- orthorhombic NaPaOSe2 in Cmcm: r2SCAN E_above_hull 45 meV atom⁻¹, cohesive energy per atom 5.22 eV/atom, crystallographic density Dx 6.22 g/cm^3, formation energy E_f calculated with spin–orbit coupling (SOC) -2.167 eV/atom
- monoclinic Mn2Ti3S8 in C2/m: r2SCAN E_above_hull 39 meV atom⁻¹, cohesive energy per atom 4.74 eV/atom, crystallographic density Dx 3.42 g/cm^3
- tetragonal AgZn2AlS4 in I-42m: r2SCAN E_above_hull 13 meV atom⁻¹, cohesive energy per atom 3.59 eV/atom, crystallographic density Dx 4.01 g/cm^3
- orthorhombic SiC6N4H8F6 in Cmmm: r2SCAN+rVV10 E_above_hull 196 meV atom⁻¹, cohesive energy per atom 4.78 eV/atom, crystallographic density Dx 2.05 g/cm^3